Calculated properties

tetragonal HfAgGe2 (P4/nmm, tetragonal) by LDA => unit-cell volume (8 atoms) 134.6 Å³